lithium nickelate (P2_1/m) by r2SCAN+U -> cell volume 133.8 Å³, number of formula units Z 4